[DFT-r2SCAN] Ta2VC3 in C2/m: plasma frequency anisotropy ω_p,mid/ω_p,max along the principal axes = 0.89, solar absorptivity of a planar surface = 40 %, visible light transmission (VLT) at 200 nm film thickness = 0.00 %, plasmonic FOM (−Re ε/Im ε) at 555 nm = 0.00, optical reflectivity at a wavelength of 555 nm = 43 %, polarization contrast in reflectance at 555 nm = 2 points
[DFT-r2SCAN] Pd5Se4 in P21/c: plasma frequency anisotropy ω_p,mid/ω_p,max along the principal axes = 0.95, solar absorptivity of a planar surface = 39 %, visible light transmission (VLT) at 10 nm film thickness = 32 %, plasmonic FOM (−Re ε/Im ε) at 633 nm = 0.43, optical reflectivity at a wavelength of 633 nm = 61 %, polarization contrast in reflectance at 633 nm = 4 points
[DFT-r2SCAN] TiV2Mn in Immm: plasma frequency anisotropy ω_p,mid/ω_p,max along the principal axes = 0.82, solar absorptivity of a planar surface = 38 %, visible light transmission (VLT) at 200 nm film thickness = 0.00 %, plasmonic FOM (−Re ε/Im ε) at 555 nm = 0.00, optical reflectivity at a wavelength of 555 nm = 59 %, polarization contrast in reflectance at 555 nm = 4 points